Calculated properties

BaAuIn$_{2}$Sn in No. 107 by r2SCAN+rVV10 → bulk elastic modulus 56 GPa
NaBZrO$_{4}$ in No. 82 by EV93 → directionally averaged hole effective mass (harmonic mean) 3.020 m_0
MgZn$_{2}$S$_{3}$ in No. 36, conduction electrons by HSE06+SOC → absolute Seebeck coefficient S(T = 600 K) at doping level N = 1e+18 cm⁻³ -394 μV/K, absolute Seebeck coefficient S(T = 600 K) at doping level N = 1e+19 cm⁻³ -205 μV/K, absolute Seebeck coefficient S(T = 600 K) at doping level N = 1e+20 cm⁻³ -66 μV/K
Co5Cr3O16 in Cm by r2SCAN+U → cell volume per atom 10 Å3/atom